First-principles data

According to r2SCAN+rVV10, SrCuF<sub>4</sub> in No. 62 has a formation energy of -3.0 eV per atom.